DFT results

## Cs2AgAl3F12 (R-3m), atoms: as cut
G0W0@r2SCAN results
calculated Eg (G0W0): 7.97 eV

## Ba3Zr2O7 (I4/mmm)
G0W0@r2SCAN results
calculated Eg (G0W0): 5.22 eV